crystal & symmetry & functional & result \\
\hline
C2N2Te3 & #62 & rVV10 & conventional cell volume (28 atoms) 713.6 Å³ \\
FeRh2Cu & #225 & DFT (r2SCAN) & unit cell volume 207.5 Å³; number of atoms in the cell 16 \\
TaNb & Fd-3m & MS0 & cell volume V 282.4 Å³; number of formula units Z 8 \\
LiBa4O3 & #166 & DFT (r2SCAN) & volume of the unit cell (hexagonal axes, 24 atoms) 646.8 Å³ \\
TlTe2 & #47 & r2SCAN+rVV10 & cell volume V 608.2 Å³; number of atoms in the cell 18 \\
oldhamite (CaS) & - & r2SCAN-L & unit cell volume 181.8 Å³; number of atoms in the cell 8 \\
LiBSe2 & #156 & PET-OMAD-S (machine-learned potential) & volume of the conventional unit cell 71.10 Å³; number of atoms in the cell 4; volume per atom 17.78 Å³ \\
Mg2Cd3Se3Te2 & #160 & rev-vdW-DF2 & unit-cell volume (hexagonal axes) 917.2 Å³; number of atoms in the cell 30 \\
BeSiPON3 & P21/m & DFT (r2SCAN) & unit cell volume (14 atoms) 132.6 Å³; volume per atom 9.470 Å³ \\
PrFe4P12 & #204 & r2SCAN+rVV10 & unit-cell volume (Z = 2) 470.9 Å³ \\
Pd2HfO6 & #31 & DFT (r2SCAN) & volume of the unit cell (Z = 8) 836.6 Å³; volume per atom 11.62 Å³ \\
2H-AlP & - & DFT (r2SCAN) & cell volume V (Z = 2) 81.98 Å³ \\